Calculated properties

| crystal | symmetry | functional | lowest optical phonon frequency at Γ (imaginary shown as negative) [cm⁻¹] |
|---|---|---|---|
| Ag1 Au1 Ba2 O4 | C2/m | DFT-PBEsol | 40.22 |